Simulation summary

rhombohedral LaFe6Pt2InSb24 [R-3, #148] (element: In) was studied in r2SCAN, harmonic, where its r2SCAN first phonon gap ω_top/ω_bottom (no gap = 1) equals 1.2, its E_ZPE (r2SCAN) equals 27.6 meV atom⁻¹, its lattice vibrational entropy (r2SCAN, T = 298 K) equals 1251 J/(mol K), its average vibrational frequency of In (r2SCAN) equals 40 cm^-1, its indium mean force constant ⟨F⟩ calculated with r2SCAN equals 15 N/m and its one-dimensional root-mean-square displacement of indium at 0 K from r2SCAN equals 0.0655 Å.
rhombohedral Ti4C3Sn [R-3m, #166] was studied in PBEsol+DMFT, where its Sommerfeld coefficient γ equals 9.000 mJ/(mol K²).
CaGeO3 [Pbca] was studied in a learned potential, harmonic, at constant volume, without any electrons' part, on a structure that the potential relaxed and DFT didn't, where its constant-volume heat capacity C_V at 298 K (MLIP, harmonic approximation) equals 92.0 J/(mol K).
hexagonal Ta5Ge3C [P63/mcm, #193] was studied in r²SCAN, where its energy above the convex hull equals 4 meV atom⁻¹, its cohesion energy equals 7.03 eV/atom, its N(E_F) equals 0.31 per eV per atom, its bare electronic specific heat coefficient γ equals 6.48 mJ/(mol K²), its mass density equals 13.87 g cm⁻³ and its energy of formation including the spin-orbit interaction equals -0.471 eV/atom.
Within r²SCAN, ZrPd4Au4 [I4/mmm] is found to have an energy above the convex hull of 20 meV atom⁻¹, a cohesion energy of 4.39 eV/atom, a N(E_F) of 0.23 per eV per atom, a bare electronic specific heat coefficient γ of 4.86 mJ/(mol K²), a mass density of 14.51 g cm⁻³ and an energy of formation including the spin-orbit interaction of -0.427 eV/atom.
Within r2SCAN, harmonic, Ti3O(PO4)3 [P21/m] is found to have a r2SCAN first phonon gap ω_top/ω_bottom (no gap = 1) of 1.02, an E_ZPE (r2SCAN) of 91.2 meV atom⁻¹ and a lattice vibrational entropy (r2SCAN, T = 298 K) of 300 J/(mol K).
Within r²SCAN, bulk Au2Pb is found to have a volume change relative to the constituent elements of -2.11 %, an enthalpy of formation of -17.88 kJ/mol, an energy with respect to the most stable combination of other phases of -6.0 kJ/mol, a tensile modulus of 58.3 GPa, a bulk modulus of 93 GPa and a polycrystalline shear modulus of 21 GPa.
orthorhombic TiW [Amm2, #38] was studied in r²SCAN, where its phonon entropy S_ph(50 K) equals 4.8 J/(mol K), its phonon entropy S_ph(100 K) equals 19.2 J/(mol K), its phonon entropy S_ph(200 K) equals 45.4 J/(mol K), its phonon entropy S_ph(298 K) equals 63.4 J/(mol K), its phonon entropy S_ph(600 K) equals 97.2 J/(mol K) and its phonon entropy S_ph(1000 K) equals 122.4 J/(mol K).
tetragonal Ca2AgAu3Ge4 [P-4m2, #115] was studied in r²SCAN, where its energy above the convex hull equals 75 meV atom⁻¹, its cohesion energy equals 3.70 eV/atom, its N(E_F) equals 0.33 per eV per atom, its bare electronic specific heat coefficient γ equals 7.8 mJ/(mol K²), its mass density equals 8.64 g cm⁻³ and its energy of formation including the spin-orbit interaction equals -0.431 eV/atom.
Sr2CuO3 [Immm] was studied in PBEsol+DMFT (remark: doubtful: the run may have ended in a false, metastable or unconverged electronic or spin state), where its Sommerfeld coefficient γ equals 2.730 mJ/(mol K²).
Within r²SCAN, LiAm5Se8 [I-4] is found to have an energy above the convex hull of 37 meV atom⁻¹, a cohesion energy of 4.14 eV/atom, a N(E_F) of 0.99 per eV per atom, a bare electronic specific heat coefficient γ of 32.5 mJ/(mol K²), a mass density of 9.01 g cm⁻³ and an energy of formation including the spin-orbit interaction of -1.803 eV/atom.
tetragonal CoPt(001) [P4/nmm, #129] (21.7 Å film) was studied in PBEsol+DMFT, where its Sommerfeld coefficient γ equals 42.56 mJ/(mol K²).